Computed values

Within DFT (r2SCAN), the (20-21) surface of Sc3Pt in P63/mmc is found to have a surface energy of 1.1 J/m².

Within hybrid DFT (HSE06), Ru$_2$NiGa in P4/mmm is found to have an elastic Debye temperature of 494.7 K.

CaRuIr$_2$Ga$_4$ in R$\bar{3}$m was studied in DFT (r2SCAN), where its elastic constant (C11) equals 263 GPa, its elastic constant (C12) equals 116 GPa, its elastic constant (C13) equals 56.7 GPa, its elastic constant (C33) equals 126 GPa, its elastic constant (C44) equals 59.3 GPa and its elastic constant (C14) equals -29.2 GPa.

Na$_2$CaPaF$_8$ in I$\bar{4}$m2 was studied in DFT (r2SCAN), where its electron density of states mass equals 15 m_e, its effective density of conduction states at 300 K equals 1.5e+21 per cm³, its distance to the next conduction band of its spin equals 0.00 eV, its distance to the conduction bottom of the other spin equals 0.63 eV, its hole density of states mass equals 22 m_e and its effective density of valence states at 300 K equals 2.6e+21 per cm³.

Within DFT (r2SCAN), Y$_2$CP in P1 is found to have a plasma frequency of 0.77 eV, a rms Fermi velocity of 1.56 ×10⁵ m/s, a resistivity times mean free path of 142 ×10⁻¹⁶ Ω m², a lowest plasma frequency of 0.51 eV, a highest plasma frequency of 0.96 eV and a resistivity times mean free path along best axis of 94.9 ×10⁻¹⁶ Ω m².

Y$_4$Co$_3$Cu in Pmm2 was studied in DFT (r2SCAN), where its bulk modulus equals 68 GPa.

C$_{21}$H$_{14}$BrNO in P$\bar{1}$ was studied in r2SCAN+rVV10, where its electrons per atom (filled shells, C 2p) equals 2.7, its band centre from the valence band top (filled shells, C 2p) equals -5.40 eV, its electrons per atom (filled shells, H 1s) equals 0.7, its band centre from the valence band top (filled shells, H 1s) equals -6.30 eV, its electrons per atom (filled shells, O 2p) equals 3.8 and its band centre from the valence band top (filled shells, O 2p) equals -6.05 eV.

Within r2SCAN+rVV10 with HSE06 band edges, a zirconium atom occupying a germanium lattice site ($\mathrm{Zr_{Ge}}$) in α-GeTe in R3m (in the growth regime where the defect forms most readily) (remark: further charges may be stable) is found to have a formation energy with Fermi level in mid gap of 2.00 eV.

Er$_2$Fe$_{12}$P$_7$ in Pm was studied in DFT (r2SCAN) (remark: metallic, and in good metals electrons carry most of the heat), where its bulk over shear modulus equals 1.55, its longitudinal sound speed equals 5.46 km/s, its transverse sound speed equals 3.22 km/s, its mean sound speed equals 3.56 km/s, its Debye temperature equals 455 K and its minimum lattice thermal conductivity equals 1.2 W/(m K).

CoGa$_2$Se$_4$ in I$\bar{4}$2m (under biaxial strain of -0.75% in the (001) plane) was studied in hybrid DFT (HSE06), where its volume equals 24 Å³ per atom.

Within DFT (r2SCAN), CuBSTe in I2$_1$2$_1$2$_1$ (remark: doubtful: two programs disagree under PBEsol) is found to have a mean electron effective mass of 0.39 electron masses.

Ba$_2$P in Fm$\bar{3}$m was studied in r2SCAN+D3(BJ), where its volume equals 37 Å³ per atom.

Within hybrid DFT (HSE06), interstitial fluorine ($\mathrm{F_{i}}$) in O$_{60}$La$_{40}$ glass (site-averaged) (remark: this method missed its lab check; a learned potential made the glass) is found to have a vertical level above valence band (charge 0 to -1) of 2.29 eV and a vertical level below conduction band (charge 0 to -1) of 2.44 eV.

Within r2SCAN+rVV10, CsPrCdSe$_3$ in Cmcm is found to have an elastic constant (C11) of 60.3 GPa, an elastic constant (C12) of 15.1 GPa, an elastic constant (C13) of 12.5 GPa, an elastic constant (C22) of 30.6 GPa, an elastic constant (C23) of 9.8 GPa and an elastic constant (C33) of 73.6 GPa.

Within DFT (r2SCAN), FeCoB$_2$ in Amm2 is found to have a log moment slope with log volume of 2.24 and a hydrostatic bulk modulus of 283 GPa.

Sr$_2$ScNbO$_6$ in P4/mbm was studied in SevenNet-l3i5 (machine-learned potential), where its volume equals 14 Å³ per atom.